Ag4C2O3S3 (space group Pm); r2SCAN meta-GGA; avg. NN distance (O) 1.239 Å; avg. NN distance (S) 1.792 Å